Calculated properties

Within DFT (r2SCAN), MgAg₇Ga₂Sn₂ (Cmmm, no. 65) is found to have a D(EF) with spin-orbit interaction of 0.33 per eV per atom.

Within DFT (r2SCAN), Ag₃Au₁₂Sb (P4/mmm, no. 123) is found to have a D(EF) with spin-orbit interaction of 0.27 per eV per atom.

Ba₂Pd₆ZnSn (C2/m, no. 12) was studied in DFT (r2SCAN), where its D(EF) with spin-orbit interaction equals 0.29 per eV per atom.

Within DFT (r2SCAN), Ni₅Pt₆Ga (Immm, no. 71) is found to have a D(EF) with spin-orbit interaction of 0.89 per eV per atom.

Within r2SCAN+rVV10, SrSb₂Te₄ (Cmcm, no. 63) is found to have a D(EF) with spin-orbit interaction of 0.003 per eV per atom.

Within r2SCAN+rVV10, AgTi₂Te₄ (P-1, no. 2) is found to have a D(EF) with spin-orbit interaction of 0.20 per eV per atom.

Within DFT (r2SCAN), La₅Ru₂Sb (I4/mcm, no. 140) is found to have a D(EF) with spin-orbit interaction of 0.89 per eV per atom.

Within DFT (r2SCAN), Cu₂TiSn (Pmmn, no. 59) is found to have a D(EF) with spin-orbit interaction of 0.60 per eV per atom.

Within r2SCAN+rVV10, MgIn₂Po₄ (I-42m, no. 121) is found to have a D(EF) with spin-orbit interaction of 0.002 per eV per atom.

Ca₂Rh₄Ge₃Sb (P-4m2, no. 115) was studied in DFT (r2SCAN), where its D(EF) with spin-orbit interaction equals 0.46 per eV per atom.

Within DFT (r2SCAN), TiNbAuZn (Pmmm) is found to have a D(EF) with spin-orbit interaction of 0.69 per eV per atom.

U2Fe12P7 (P-6) was studied in DFT (r2SCAN), where its D(EF) with spin-orbit interaction equals 0.32 per eV per atom.

Within DFT (r2SCAN), Hf₃Pd₂CuZn₃ (P-62m, no. 189) is found to have a D(EF) with spin-orbit interaction of 0.69 per eV per atom.

FePt₆Cu₂ (P4₂/mnm, no. 136) was studied in DFT (r2SCAN), where its D(EF) with spin-orbit interaction equals 0.55 per eV per atom and its spin-orbit-corrected cohesive energy E_coh equals 5.01 eV/atom.

Within DFT (r2SCAN), Ni₂PtZn (I-4m2, no. 119) is found to have a D(EF) with spin-orbit interaction of 0.69 per eV per atom and a spin-orbit-corrected cohesive energy E_coh of 4.19 eV/atom.

Within DFT (r2SCAN), WCo7 (P-6m2) is found to have a D(EF) with spin-orbit interaction of 0.96 per eV per atom and a spin-orbit-corrected cohesive energy E_coh of 4.84 eV/atom.

Within DFT (r2SCAN), Ba₂Au₃Sb (Fmmm, no. 69) is found to have a D(EF) with spin-orbit interaction of 0.34 per eV per atom.

Sc₆PtSb₂ (P-62m, no. 189) was studied in DFT (r2SCAN), where its D(EF) with spin-orbit interaction equals 0.69 per eV per atom.

Within DFT (r2SCAN), Yb₄Rh₇As₆ (Im-3m, no. 229) is found to have a D(EF) with spin-orbit interaction of 2.17 per eV per atom.

Li₆Au₅Cd (Immm, no. 71) was studied in DFT (r2SCAN), where its D(EF) with spin-orbit interaction equals 0.25 per eV per atom.

HfAuSi (C2/m, no. 12) was studied in DFT (r2SCAN), where its D(EF) with spin-orbit interaction equals 0.34 per eV per atom.

NiIr (R-3m) was studied in DFT (r2SCAN), where its D(EF) with spin-orbit interaction equals 1.22 per eV per atom and its spin-orbit-corrected cohesive energy E_coh equals 5.47 eV/atom.

Ba₂Au₇Ga₁₂ (P-3, no. 147) was studied in DFT (r2SCAN), where its D(EF) with spin-orbit interaction equals 0.36 per eV per atom.

Within r2SCAN+rVV10, NiPo₂ (P-3m1, no. 164) is found to have a D(EF) with spin-orbit interaction of 0.57 per eV per atom.